Computed values

r2SCAN meta-GGA predicts that the hafnium zirconium carbide Hf2ZrC2 (#166) has a magnetic moment per atom of 0.0 μ_B/atom.
r2SCAN+U predicts that NaAg2CrCl6 (P21/c) has a magnetic moment per atom of 0.3 μ_B/atom.
r2SCAN meta-GGA gives the cobalt nickel silicide CoNiSi4 (#166) a magnetic moment per atom of 0.0 μ_B/atom.
r2SCAN+rVV10 gives Ba16GeO17 (#11) a magnetic moment per atom of 0.0 μ_B/atom.
DFT (PBEsol) predicts that a film, in (10-11) orientation, of barium iron hydride BaFe2H6 (approximately 9 Å thick, indexed in the unit cell of the ordered structure) has a magnetic moment per atom of 0.5 μ_B/atom.
r2SCAN meta-GGA predicts that Ga2O (P21/c) has a magnetic moment per atom of 0.0 μ_B/atom.
DFT (PBEsol) gives TlAuO2 (R-3m) a magnetic moment per atom of 0.0 μ_B/atom.
HSE06 hybrid DFT predicts that the copper zinc gallium sulfide CuZn2GaS4 (#82) has a magnetic moment per atom of 0.0 μ_B/atom.
r2SCAN+U gives the cesium neptunium chloride Cs3NpCl8 (#9) a magnetic moment per atom of 0.2 μ_B/atom.
PBE0 predicts that Ba2Ga6O11 (Pnnm) has a magnetic moment per atom of 0.0 μ_B/atom.
r2SCAN meta-GGA gives the aluminum vanadium oxide AlVO4 (#13) a magnetic moment per atom of 0.0 μ_B/atom.
r2SCAN+U gives CrP4O11 (P21/c) a magnetic moment per atom of 0.2 μ_B/atom.